First-principles data

DFT-PBEsol run on V2IrCu in P4/mmm finished: lowest optical phonon frequency at Γ (imaginary shown as negative) = 121.8 cm^-1, e-ph resistivity at 300 K (I ∥ ab) = 45.03 μΩ cm, phonon-limited resistivity along the c axis at 300 K = 78.42 μΩ cm, electron-phonon coupling strength λ = 1.753, electron mean free path at 300 K = 1.558 nm